Computed values

BiTa63N64 (Fm-3m)
functional: r2SCAN
total spin moment: 0.00 μB/formula unit